| Compound | Space group | System | Functional | Remark | Result |
|---|---|---|---|---|---|
| As2Mg2Pd5 | No. 123 | - | r2SCAN | - | calculated electronic band gap 0.00 eV |
| Ag5Rh2F12 | C2/m | - | HSE06 | - | highest Ag on-site moment magnitude within atom-centered spheres 0.56 μ_B |
| Ac2BrF5 | No. 71 | - | r2SCAN shifted to the HSE06 gap | - | static refractive index n(0) 1.66; high-frequency dielectric constant 2.74; real refractive index (589 nm) 1.67; Δn(λ → ∞) 0.055; birefringence at a wavelength of 589 nm 0.060; Abbe no. 57 |
| F7NpRb2 | No. 15 | - | r2SCAN shifted to the HSE06 gap | - | direct absorption edge (α = 1 μm⁻¹) 3.39 eV; calculated absorption onset energy minus bandgap 0.07 eV; direct absorption edge (α = 10 μm⁻¹) 5.27 eV; direct contribution to the absorption coefficient at 589 nm 0.00 per μm; photovoltaic efficiency limit of a 0.5 μm film from direct optical transitions 1.0 % |
| As2K2Ni | No. 63 | - | HSE06 + SOC | - | undoped electrical conductivity over relaxation time along the a axis at 900 K 0.011 ×10¹⁸ per Ω m s; undoped electrical conductivity over relaxation time along the b axis at 900 K 9.5e-05 ×10¹⁸ per Ω m s; intrinsic c-axis conductivity normalised by the relaxation time τ at 900 K 0.0034 ×10¹⁸ per Ω m s |
| AgF4Hg | No. 140 | 300 K | r2SCAN | - | median phonon mean free path for heat conduction 15 nm; thermal-conductivity-weighted median phonon group velocity 1.8 km s⁻¹; τ_median of heat-conducting phonons 7.2 ps |
| P-3m1 HfS2(0001) on Pmn21 Cu2ZnSiS4(010) | - | - | r2SCAN+rVV10 with HSE06 band edges | - | VBO (HfS2 − Cu2ZnSiS4) -0.827 eV; CBO (HfS2 − Cu2ZnSiS4) -1.68 eV |
| Ag2Ga2Te3Se | C2 | Mg on Ga's site | r2SCAN+rVV10 with HSE06 band edges | - | acceptor ionization energy (0/-1) 0.03 eV; trap depth Ec − Et (0/-1) 1.23 eV |
| Sn5TeSe4 | C2/m | - | r2SCAN + SOC | The undoped crystal's own electrons and holes change the coefficient by 10 μV/K or more up to 10¹⁸ per cm³ at 300 K, up to 10¹⁹ at 600 K and up to 10²⁰ at 900 K, and the second set's often at heavier doping and lower temperature too. Those values, of which some even have their sign reversed, hang on the gap, and on giving electrons and holes the same relaxation time. r2SCAN usually makes a gap too narrow. HSE06 gives these bands a gap of 0.14 eV | Seebeck coeff. (intrinsic, 3rd most conductive direction, 300 K) -49 uV/K; Seebeck coeff. (intrinsic, 3rd most conductive direction, 600 K) -17 uV/K; Seebeck coeff. (intrinsic, 3rd most conductive direction, 900 K) -8 uV/K |
| ABW-type AlO4RbSi | - | - | DD-RSH-CAM with spin-orbit coupling | - | calculated electronic band gap 9.18 eV |
| 3R-S2W | - | 300 K | r2SCAN+rVV10 | - | cubic-to-harmonic force ratio in percent at classical thermal displacements 11; percent 4-phonon contribution to τ⁻¹ of heat-carrying phonons 6; percent of lattice heat conduction due to interband phonon tunneling 0.00 |
| Ac2Cs2Se6U | No. 12 | - | r2SCAN+rVV10 | - | magnetization M 0.18 μB/atom |
| ZnPSeS2 | C2/m | electrons | r2SCAN + SOC | - | (PF/τ)_max (300 K, abs(S) ≥ 100 μV/K) 2.5 ×10¹⁰ W/(m K² s) |
| Au3Pd4Sn | No. 139 | - | r2SCAN | - | average Bader volume of Pd 15.7 Å3; average Bader volume of Au 17.9 Å3; average Bader volume of Sn 15.4 Å3 |
| B2CrMn5V2 | No. 127 | - | r2SCAN + SOC | - | local orbital moment on V for spin quantisation along the c axis -0.025 μ_B; μ_orb of V (spins ∥ a) -0.025 μ_B |
| Co2O6PaTl | No. 63 | - | r2SCAN+U | - | E_hull 190 meV/atom; theoretical density 6.17 g/cm^3; ΔEf with SOC -1.961 eV/atom |